DFT results

1. Sr2PdSn8 [P4/mmm]: DFT (r2SCAN) E_form -0.3 eV atom⁻¹
2. rutile tin dioxide [P42/mnm], Sn-site Zn: hybrid DFT (HSE06) (+1/0) charge transition level above the VBM 0.49 eV, (+1/0) charge transition level below the CBM 2.35 eV, (0/-1) charge transition level above the VBM 0.98 eV, (0/-1) charge transition level below the CBM 1.86 eV, (-1/-2) charge transition level above the VBM 1.23 eV, (-1/-2) charge transition level below the CBM 1.61 eV
3. Fm-3m Pt(100) on I4/mmm Ba2ZrS4(001): r2SCAN+rVV10 shortest interfacial contact distance 2.26 Å, interface dipole 2.77 eV
4. Hg2Zn4TeSSe4 [C2], +3.6% shear deformation between [100] and [010]: DFT (r2SCAN) wavenumber of the lowest-lying optical phonon at the Brillouin zone centre (negative if imaginary) 21.04 cm^-1